Calculated properties

Compound  Space group  Theory  Remark  Result
Mn4Co3Ni  #42  MACE-MPA-0 (machine-learned potential)  -  conventional cell volume (32 atoms) 349.8 Å³
Zr4Si7Ge  #8  DFT-PBEsol  -  conventional cell volume 395.5 Å³; number of atoms in the cell 24
K3BeF5  #140  DFT-r2SCAN  -  conventional cell volume (Z = 4) 538.6 Å³
TiMoGe2Si2  #22  DFT-r2SCAN  -  conventional cell volume (24 atoms) 349.4 Å³
Li6CoPb2  #189  DFT-PBEsol  -  conventional cell volume (Z = 1) 161.8 Å³
Ti2SbTe2  #166  r2SCAN+rVV10  -  conventional cell volume (hexagonal axes) 377.7 Å³; number of formula units Z 3
CrAsSe  #198  MACE-MPA-0 (machine-learned potential)  -  conventional cell volume (Z = 4) 233.1 Å³
AgAl  P-3m1  DFT-PBE  -  conventional cell volume 68.37 Å³; number of formula units Z 2; volume per atom 17.09 Å³
SnGeF4  C2221  DFT-PBE  -  conventional cell volume 463.0 Å³; number of formula units Z 4
CdHgSTe  P3m1  SevenNet-l3i5 (machine-learned potential)  -  conventional cell volume (4 atoms) 125.9 Å³
InP  #187  GFN1-xTB (tight binding)  -  conventional cell volume (Z = 1) 41.58 Å³
Mg4ReRu3B16  #6  r2SCAN+rVV10  -  conventional cell volume (Z = 1) 224.9 Å³
Pd3Cd3As2  #6  DFT-PBE  -  conventional cell volume (Z = 1) 156.9 Å³
LaYAl2O6  #155  PET-MAD-S 1.6 (machine-learned potential)  -  conventional cell volume (hexagonal axes, Z = 3) 315.6 Å³
half-Heusler LuPtBi  #216  r2SCAN+D4  -  conventional cell volume (Z = 4) 287.8 Å³; volume per atom 23.98 Å³
InAl3As4  #38  GFN1-xTB (tight binding)  -  conventional cell volume 353.2 Å³; number of formula units Z 2
Ga3BN2As2  Cm  DFT-PBEsol  -  conventional cell volume 232.1 Å³; number of formula units Z 2
HfZrMoCu  #99  SCAN  -  conventional cell volume 69.94 Å³; number of atoms in the cell 4
HgMg3SeTe3  #38  DFT-HSE06  -  conventional cell volume 514.6 Å³; number of formula units Z 2
GaPb2Sb  #122  DFT-PBEsol  -  conventional cell volume (16 atoms) 560.3 Å³
CuCrSbO6  #102  r2SCANh  -  conventional cell volume 181.6 Å³; number of formula units Z 2
CsNbBr6  #216  r2SCAN+rVV10  -  conventional cell volume (Z = 4) 1180 Å³
Ba2LaRuO6  P-1  PET-OMat-S (machine-learned potential)  not the ground state  conventional cell volume 160.5 Å³; number of formula units Z 1; volume per atom 16.05 Å³
Li2CN2  I4/mmm  DFT-r2SCAN  -  conventional cell volume 116.0 Å³; number of atoms in the cell 10; volume per atom 11.60 Å³